| crystal | symmetry | system | theory | remark | work function [eV] | experiment |
|---|---|---|---|---|---|---|
| La4PtTe2S(100) | P2/m, monoclinic | top layer La, then PtTe | r²SCAN+rVV10 | - | 2.5 | - |
| Zn2In3(101) | P4/mbm, tetragonal | 12.6 Å film | r²SCAN | - | 4.1 | - |
| Mn4FeGa3(2-1-12) | P-31m, trigonal | - | r²SCAN | - | 4.3 | - |
| Sc6Mg2N(110) | Fm-3m, cubic | top layer 2 Sc, then Sc2Mg2N | r²SCAN | - | 3.5 | - |
| ZrMoGe(101) | Pnma, orthorhombic | - | r²SCAN | - | 3.7 | - |
| Th3Tl5(110) | Cmcm, orthorhombic | top layer Tl, then Tl and 2 Th | r²SCAN | - | 3.8 | - |
| Hf2Sn(013) | Pnma, orthorhombic | - | r²SCAN+rVV10 | - | 4.1 | - |
| Pd8Ge2Si(20-1) | C2/m, monoclinic | - | r²SCAN | - | 4.8 | - |
| Sc6Al2N(311) | Fm-3m, cubic | - | r²SCAN | - | 3.4 | - |
| CaDy2Ta2WN6(021) | Pnma, orthorhombic | - | r²SCAN | - | 2.5 | - |
| NbSn3S8 | C2/m, monoclinic | sheet, 2 layers | r²SCAN+D3(BJ) | doubtful: the cells may differ in a second way, such as a distortion that only some of them made, so their differences needn't come from the stated change | 5.8 | - |
| TaB | Cmcm | (001) surface | r²SCAN | - | 3.6 | TaB (Cmcm): work function = 2.89 eV |
| Zn2GeTe4(01-14) | P-3m1, trigonal | - | r²SCAN+rVV10 | - | 5.0 | - |
| NiNb4S8(0001) | P6_3/mmc, hexagonal | top layer 4 S, then 4 Nb | r²SCAN | - | 6.2 | - |
| YGa4(100) | Imma, orthorhombic | 6.6 Å film | r²SCAN+SOC | - | 3.9 | - |
| Ti2MnBe | Fm-3m | (110) surface, no spin | r²SCAN | - | 4.2 | - |
| lutetium nickelate(111) | P2_1/c, monoclinic | top layer 3 O, then O | r²SCAN | - | 5.9 | - |
| ZrTaC2(10-11) | R-3m, rhombohedral | top layer Zr, then C | r²SCAN | - | 3.0 | - |
| Zr6C2N(10-1) | C2/m, monoclinic | - | r²SCAN | - | 3.6 | - |
| TaWB | Cmcm | (170) surface | r²SCAN | - | 4.8 | - |
| MnP-type iron(III) phosphide(101) | - | top layer P, then P and 2 Fe | r²SCAN | - | 5.1 | - |
| Ba2InGa4Al3 | P-4m2 | (100) surface, ending in BaInGa2Al over BaGa2Al2 | r²SCAN | - | 3.5 | - |
| CrPd5As | P4/mmm | (101) surface, ending in half a plane of Pd over Pd and Pd | r²SCAN | - | 4.6 | - |
| DyPtP(10-10) | P-6m2, hexagonal | top layer P, then Pt | r²SCAN | - | 5.6 | - |
| HfV2 | I4122 | (110) surface, ending in Hf over 2 V | r²SCAN | - | 3.6 | - |
| CuZrP2(100) | P4/nmm, tetragonal | 5.3 Å film | PBEsol | - | 4.6 | - |
| Sc5Ag3(104) | P4/mmm, tetragonal | - | r²SCAN | - | 3.6 | - |
| Zr5AlSb3(10-11) | P6_3/mcm, hexagonal | top layer Zr, then Sb | r²SCAN | - | 3.5 | - |
| V2Pt(101) | I4/mmm, tetragonal | 12.9 Å film | HSE06 | - | 4.5 | - |
| Ca19Ag8N7(111) | Fm-3m, cubic | top layer N, then Ca6Ag3 | r²SCAN | - | 3.3 | - |
| Ti3BC2(010) | Cmcm, orthorhombic | - | r²SCAN | - | 4.3 | - |
| Lu2Pt(010) | Pnma, orthorhombic | 9.2 Å film | r²SCAN | - | 3.3 | - |